- K3GeTe3 (space group #15): r2SCAN+rVV10 ΔE_hull 0.0 meV atom⁻¹, cohesion energy 3.00 eV/atom, crystal density 3.70 g cm⁻³, ΔE_f with SOC -0.947 eV/atom
- C20H10Cl6O2 (space group #2): r2SCAN+rVV10 ΔE_hull 305 meV atom⁻¹, cohesion energy 5.11 eV/atom, crystal density 1.76 g cm⁻³
- NiCu2O4 (space group #43): r2SCAN+U ΔE_hull 126 meV atom⁻¹, crystal density 5.80 g cm⁻³
- SnPbTl2F6 (space group #1): r²SCAN ΔE_hull 25 meV atom⁻¹, cohesion energy 3.79 eV/atom, crystal density 7.00 g cm⁻³, ΔE_f with SOC -2.165 eV/atom
- SrB2S4 (space group R-3): r²SCAN ΔE_hull 13 meV atom⁻¹, cohesion energy 4.80 eV/atom, crystal density 2.49 g cm⁻³
- Fr2CeAgI6 (space group Fm-3m): r2SCAN+U ΔE_hull 9 meV atom⁻¹, crystal density 5.17 g cm⁻³
- GaTiSbO6 (space group P42nm): r²SCAN ΔE_hull 12 meV atom⁻¹, cohesion energy 5.31 eV/atom, crystal density 5.81 g cm⁻³, ΔE_f with SOC -2.291 eV/atom
- UHSeS (space group #160): r2SCAN+rVV10 ΔE_hull 169 meV atom⁻¹, cohesion energy 4.65 eV/atom, crystal density 7.39 g cm⁻³, ΔE_f with SOC -1.155 eV/atom
- C11H10Br2O2 (space group #2): r2SCAN+rVV10 ΔE_hull 194 meV atom⁻¹, cohesion energy 4.86 eV/atom, crystal density 2.09 g cm⁻³
- CoNi2Br6 (space group #12): r2SCAN+U+rVV10 ΔE_hull 1 meV atom⁻¹, crystal density 5.04 g cm⁻³
- CsTlB2H8 (space group #166): r²SCAN ΔE_hull 10 meV atom⁻¹, cohesion energy 3.09 eV/atom, crystal density 3.48 g cm⁻³, ΔE_f with SOC -0.251 eV/atom
- sodium orthotellurate (Na6TeO6) (space group #148): r²SCAN ΔE_hull 0.0 meV atom⁻¹, cohesion energy 3.63 eV/atom, crystal density 3.57 g cm⁻³, ΔE_f with SOC -1.645 eV/atom